Calculated properties

Formula  Space group  Functional  Result
RbAuI3  C2/m  PBE+D3  cell volume V 791.2 Å³; number of formula units Z 4; volume per atom 39.56 Å³
Au3Y3Se5S  R3  PET-OMat-S (machine-learned potential)  unit cell volume (hexagonal axes, 36 atoms) 985.2 Å³
Hg3Cd2Te5  R-3m  PET-OMAD-S (machine-learned potential)  cell volume V (hexagonal axes) 809.5 Å³; number of formula units Z 3
MgCdSSe  P63mc  BEEF-vdW  cell volume V (8 atoms) 213.7 Å³; volume per atom 26.72 Å³
NbRe2Se2Te4  P3m1  rVV10  cell volume 233.7 Å³; number of atoms in the cell 9
Sr2MgPt3Sb4  P-4m2  DFT-r2SCAN  cell volume V (Z = 1) 240.9 Å³; volume per atom 24.09 Å³
CrTe2F  R-3m  DFT-r2SCAN  volume of the conventional unit cell (hexagonal axes) 316.3 Å³; number of atoms in the cell 12
Hf4RhCu  Cmmm  r2SCAN+rVV10  conventional cell volume 219.8 Å³; number of atoms in the cell 12
Ag2MnCl4  Cmmm  HSE06+D3  cell volume 321.9 Å³; number of atoms in the cell 14
Mn7C3  P63mc  DFT-r2SCAN  conventional cell volume (20 atoms) 196.6 Å³; volume per atom 9.830 Å³
La2PtSe  R-3m  r2SCAN+SOC  volume of the unit cell (hexagonal axes) 344.0 Å³; number of formula units Z 3
In3AlP3As  Pmm2  PBEsol+D3  volume of the unit cell (8 atoms) 193.8 Å³